Simulation summary

Np(P₂S₆)₂(110) surface (#88), S-terminated, with 2 S, S, P, P and S beneath | r²SCAN | moment within spheres of topmost atoms (Np) 2.96 μB
CuNiF₄(010) surface (#14), terminated by 2 F, with CuNi beneath | r2SCAN+U | moment within spheres of topmost atoms (Cu) 0.76 μB | moment within spheres of topmost atoms (Ni) 1.73 μB
Ti₂WO₆(101̄1) surface (#162), O-terminated, with O and Ti beneath | r²SCAN | moment within spheres of topmost atoms (Ti) 0.20 μB | moment within spheres of topmost atoms (W) 0.30 μB
cubic Laves phase YbRh₂(100) surface, terminated by a half-occupied layer of Rh, with Yb beneath | r²SCAN | moment within spheres of topmost atoms (Yb) 0.33 μB
VCoSi(001) surface (#62), V-terminated, with Si beneath | r²SCAN | moment within spheres of topmost atoms (V) 2.02 μB
Fe₅B₂P(001) surface (#140), terminated by a half-occupied layer of P, with 2 Fe beneath | r²SCAN | moment within spheres of topmost atoms (Fe) 2.29 μB
C₁₀H₈CoN₂S₂(001) surface (#15), terminated by H (out of CHS), with H, C, CS (out of CHS) and C beneath | r2SCAN+rVV10 | moment within spheres of topmost atoms (Co) 2.27 μB
Mn3CrO6 (R-3), (01-12) surface, ending in O over O and Mn | r2SCAN+U | moment within spheres of topmost atoms (Mn) 3.23 μB | moment within spheres of topmost atoms (Cr) 2.33 μB
LiCrSi₂O₆ pyroxene(110) surface (#14), terminated by 2 O, with 2 Cr beneath | r2SCAN+U | moment within spheres of topmost atoms (Cr) 2.30 μB
spinel MgCr₂O₄(110) surface, terminated by a half-occupied layer of O, with a half-occupied layer of Cr, a half-occupied layer of O and MgCrO₂ beneath | r2SCAN+U | moment within spheres of topmost atoms (Cr) 2.14 μB
FeCuSb (P4/nmm), (001) surface, ending in Sb over Cu | r²SCAN | moment within spheres of topmost atoms (Fe) 2.86 μB
SrFeF₅(001) surface (#14), F-terminated, with F and F beneath | r2SCAN+U | moment within spheres of topmost atoms (Fe) 4.02 μB